Simulation summary

At the r²SCAN, at 300 K with vibrations level, hexagonal LaO6SbSi (P-6c2) shows a volume at 300 K with vibrations by r2SCAN of 12.72 Å³ per atom.